First-principles data

Compound & Space group & System & measured & Functional & Result \\
\hline
CaZn & Pm-3m, no. 221 & - & - & PET-OMAD, quasi-harmonic to first order, at constant pressure, on a structure that the potential relaxed and DFT didn't & constant-pressure heat capacity at room temperature from a machine-learning potential 49.4 J/(mol K) \\
C$_{3}$H$_{4}$SeS & P-1, no. 2 & - & - & a learned potential, harmonic, at constant volume, on a structure that the potential relaxed and DFT didn't & lattice specific heat C$_{v}$ at 298 K (harmonic phonons, ML potential) 105.3 J/(mol K) \\
cubic zinc sulfide (ZnS) & - & - & standard entropy 57.7 J/(mol K) (298 K, more stable of two crystalline forms) & PBEsol, harmonic & edge ratio ν$_{high}$/ν$_{low}$ of the lowest-frequency vibrational band gap calculated with PBEsol (1 if no gap opens) 1.32; phonon zero-point energy (ZPE) with the PBEsol functional 39.8 meV atom⁻¹; vibrational contribution to the entropy at T = 298 K from DFT-PBEsol 58.6 J/(mol K) \\
NiS$_{4}$V$_{2}$ & Fd-3m, no. 227 & double counting: fixed, kelvin: 600 & - & PBEsol+DMFT at 600 K with a fixed double counting & DMFT magnetic-ion character of the band-edge states (lesser of the two edge values, 0 if there is no gap or a broad band defines it) 0.0 %; electronic heat capacity coefficient by DMFT 25.2 mJ/(mol K²) \\
lead sulfide (PbS) & Pnma, no. 62 & - & PbS (cubic, Fm-3m): standard entropy 91.3 J/(mol K) (298 K) & a learned potential, harmonic, on a structure that the potential relaxed and DFT didn't & upper-to-lower edge frequency ratio of the lowest phonon band gap (machine-learning potential, 1 if no gap) 1.16; ZPE (MLIP) 24.3 meV atom⁻¹; vibrational entropy at 298 K by a learned potential 85.2 J/(mol K) \\
MgCu2-type Al$_{2}$Sc & - & - & - & PBEsol & lowest zone-centre optic mode frequency (negative when imaginary) 159.6 cm-1; direction-averaged CLTE at room temperature 11.63 10⁻⁶/K; Grüneisen parameter at room temperature 1.526; heat capacity C$_{p}$ at room temperature 69.15 J/(mol K); entropy at 298.15 K 75.54 J/(mol K) \\
MnOPTh & P4/nmm, no. 129 & - & - & PET-OMat, harmonic (on a structure that the potential relaxed and DFT didn't) & upper-to-lower edge frequency ratio of the lowest phonon band gap (machine-learning potential, 1 if no gap) 1.08; ZPE (MLIP) 46.8 meV atom⁻¹; vibrational entropy at 298 K by a learned potential 102.8 J/(mol K); lattice specific heat C$_{v}$ at 298 K (harmonic phonons, ML potential) 86.4 J/(mol K) \\
AsBInN & R3m, no. 160 & - & - & PET-OMAD-S (machine-learned potential) & entropy at 298.15 K 80.80 J/(mol K) \\
CGeTh$_{3}$ & Cmcm, no. 63 & - & - & PBEsol, quasi-harmonic to first order, at constant pressure & isobaric heat capacity C$_{p}$ at room temperature (PBEsol) 121.0 J/(mol K) \\
Cl$_{6}$GdNaRb$_{2}$ & P2$_{1}$/c, no. 14 & - & - & PET-OMat, quasi-harmonic to first order, at constant pressure (on a structure that the potential relaxed and DFT didn't) & constant-pressure heat capacity at room temperature from a machine-learning potential 256 J/(mol K) \\
ordered Zr$_{0.25}$Ti$_{0.75}$NiSn & P-43m, no. 215 & - & - & PET-OMAD-S (machine-learned potential) & direction-averaged CLTE at room temperature 9.299 10⁻⁶/K; Grüneisen parameter at room temperature 1.596; heat capacity C$_{p}$ at room temperature 70.47 J/(mol K); entropy at 298.15 K 89.82 J/(mol K) \\
HgSe$_{4}$Tl$_{2}$ & Cmc2$_{1}$, no. 36 & - & - & PET-MAD, harmonic (on a structure that the potential relaxed and DFT didn't) & upper-to-lower edge frequency ratio of the lowest phonon band gap (machine-learning potential, 1 if no gap) 1.49; ZPE (MLIP) 19.7 meV atom⁻¹; vibrational entropy at 298 K by a learned potential 332.5 J/(mol K); lattice specific heat C$_{v}$ at 298 K (harmonic phonons, ML potential) 170.1 J/(mol K) \\
O$_{6}$ScSn$_{2}$Ta & R3m, no. 160 & - & - & PBEsol, harmonic, at constant volume & PBEsol harmonic phonon heat capacity C$_{V}$ at 298 K 204 J/(mol K) \\
Zr5CoBi3 & P63/mcm & - & - & a learned potential, quasi-harmonic to first order, at constant pressure, on a structure that the potential relaxed and DFT didn't & constant-pressure heat capacity at room temperature from a machine-learning potential 219.6 J/(mol K) \\
F$_{3}$Li$_{7}$Mn$_{2}$O$_{6}$ & P-31m, no. 162 & - & - & a learned potential, quasi-harmonic to first order, at constant pressure, on a structure that the potential relaxed and DFT didn't & constant-pressure heat capacity at room temperature from a machine-learning potential 347 J/(mol K) \\
GaAlN2 & P4/mmm & - & - & PBEsol & entropy at 298.15 K 60.24 J/(mol K) \\